- trigonal SrMg$_{2}$N$_{2}$(0001)/cubic GaN(110): r²SCAN+rVV10 W$_{sep}$ 1.88 J/m², shortest film–substrate distance 2.01 Å, interface dipole -1.94 eV
- Al$_{2}$InP$_{3}$ [Cc, monoclinic], P$_{In}$: HSE06 hybrid DFT (remark: further charges may be stable) (2+/+) CTL above the VBM 1.12 eV, (2+/+) CTL below the CBM 1.20 eV, (+/0) CTL above the VBM 1.35 eV, (+/0) CTL below the CBM 0.97 eV
- Au$_{2}$Si$_{2}$Y [I4/mmm, tetragonal]: r2SCAN meta-GGA (remark: without LO-TO splitting) highest-frequency Γ mode without LO–TO splitting 481 cm-1
- Cd$_{3}$S$_{6}$Se$_{2}$Zn$_{5}$ [P3m1, trigonal]: r2SCAN meta-GGA a-axis length 3.966 Å, length of lattice vector c 26.34 Å, mass per unit volume 4.696 g/cm3, mean nearest-neighbour distance 2.406 Å
- alpha-tin monoselenide [Pnma, orthorhombic], In$_{Sn}$, in the growth that favours it most: r²SCAN+rVV10 with HSE06 band edges (remark: further charges may be stable) formation energy with the Fermi level at midgap 0.47 eV
- F$_{5}$Na$_{4}$O$_{2}$ [C2/m, monoclinic]: r²SCAN shifted to the HSE06 gap refractive index n (λ → ∞) 1.71, high-frequency relative permittivity 2.92, refractive index at 589 nm 1.93, long-wavelength birefringence 0.336, birefringence at 589 nm 0.404, lowest photon energy with direct absorption coefficient α$_{dir}$ ≥ 1 μm⁻¹ 2.30 eV
- AgBO$_{2}$ (silver metaborate) [Cc, monoclinic], hole-type charge carriers: HSE06 + spin-orbit coupling S at carrier concentration 1e+18 cm⁻³ and T = 900 K 695 μV K⁻¹, S at carrier concentration 1e+19 cm⁻³ and T = 900 K 497 μV K⁻¹, S at carrier concentration 1e+20 cm⁻³ and T = 900 K 299 μV K⁻¹, S at carrier concentration 1e+21 cm⁻³ and T = 900 K 113 μV K⁻¹
- Cu2ZnGeTe4 [I-42m], Si substituting for Ge, 1 in 4: HSE06 hybrid DFT calculated maximum bandgap in the neighbourhood of the Fermi energy 0.463 eV, calculated gap between the highest occupied and lowest unoccupied levels 0.463 eV
- Sr3LaMn2Ti2O12 [P1]: r²SCAN+U single-crystal elastic constant C11 320 GPa, single-crystal elastic constant C12 107 GPa, single-crystal elastic constant C13 110 GPa, single-crystal elastic constant C22 297 GPa, single-crystal elastic constant C23 109 GPa, single-crystal elastic constant C33 319 GPa
- Cd$_{3}$HgSTe$_{3}$ [P3m1, trigonal], -0.5% uniaxial strain along [11-20]: PET-MAD-S 1.6 (machine-learned potential) min. optical phonon freq. at Γ (imag. as negative) 18.17 cm-1
- Cu$_{3}$Ge$_{4}$NiSr$_{2}$ [P$\bar{4}$m2, tetragonal]: r2SCAN meta-GGA E$_{form}$ -0.4 eV per atom
- Ag$_{15}$Ba$_{2}$Pd$_{2}$ [R$\bar{3}$m, rhombohedral]: r2SCAN meta-GGA bulk resistivity times mean free path along the axis where the product is largest 22.0 ×10⁻¹⁶ Ω m²